DFT (r2SCAN) gives orthorhombic CaIn₃GeN₅ [C222₁] a total spin moment per formula unit of 0.00 μB.

r2SCAN+rVV10 gives rhombohedral LiAuCl₂ [R3̄m] a total spin moment per formula unit of 0.00 μB.

r2SCAN+U gives rhombohedral Ba₂Ce₂Th₃O₁₁ [R3̄m] (remark: the magnetic order is undecided) a total spin moment per formula unit of 2.00 μB.

DFT (r2SCAN) gives monoclinic V₂O [C2/m] a total spin moment per formula unit of 0.00 μB.

DFT (r2SCAN) gives monoclinic Na₃Ta₁₂O₃₁ [Pm] a total spin moment per formula unit of 0.00 μB.

DFT (PBEsol) predicts that orthorhombic FeCo₂Ni₄Ag [Pmm2] (remark: another spin order may be lower) has a total spin moment per formula unit of 8.06 μB.

r2SCAN+rVV10 predicts that trigonal K₆Mn₃Br₁₄ [P3] (remark: the magnetic order is undecided) has a total spin moment per formula unit of 13.00 μB.

DFT-LDA predicts that orthorhombic RuCo [Cmmm] (remark: another spin order may be lower) has a total spin moment per formula unit of 2.11 μB.

TPSS predicts that tetragonal Mn₂FeCo [P4/mmm] (remark: other calculations of this phase find no net moment) has a total spin moment per formula unit of 7.04 μB.

hybrid DFT (HSE06) predicts that orthorhombic NaSrCaHf₂TaO₉ [Pnma] has a total spin moment per formula unit of 0.00 μB.

WC predicts that hexagonal Mn₃Ge [P6₃/mmc] has a total spin moment per formula unit of 8.02 μB.

r2SCANh predicts that SrZn2O3 [Pmn21] has a total spin moment per formula unit of 0.00 μB.

DFT (r2SCAN) predicts that cubic CrTe₂ (chromium ditelluride) [Fd3̄m] has a total spin moment per formula unit of 2.71 μB.

r2SCAN+U gives trigonal FeGaRuO₆ [P3̄1c] a total spin moment per formula unit of 3.00 μB.

rev-vdW-DF2 predicts that MnNiP2S6 [C2] (remark: another spin order may be lower) has a total spin moment per formula unit of 3.0 μB.

DFT (PBEsol) gives tetragonal LuPt₂Ni [P4/mmm] a total spin moment per formula unit of 0.39 μB.

DFT (PBEsol) predicts that tetragonal Sr₂NiO₃Cl [P4/nmm] has a total spin moment per formula unit of 0.91 μB.

DFT (PBEsol) predicts that orthorhombic LaCoO₃ (lanthanum cobaltite) [Imma] (remark: another spin order may be lower) has a total spin moment per formula unit of 1.08 μB.

hybrid DFT (HSE06) predicts that Fe6SiGe2 [P-62m] has a total spin moment per formula unit of 14.04 μB.

DFT (r2SCAN) predicts that rhombohedral Hf₁₆AgC₁₂S₈ [R3m] has a total spin moment per formula unit of 0.00 μB.

DFT (r2SCAN) predicts that tetragonal TiZnAl₂ [P4/mmm] has a total spin moment per formula unit of 0.00 μB.

DFT (r2SCAN) gives monoclinic LiAlSnSiN₄ [Pc] a total spin moment per formula unit of 0.00 μB.

hybrid DFT (HSE06) predicts that monoclinic YWN₃ [C2/c] has a total spin moment per formula unit of 0.00 μB.

DFT (r2SCAN) predicts that BaPtF6 [R-3] has a total spin moment per formula unit of 0.00 μB.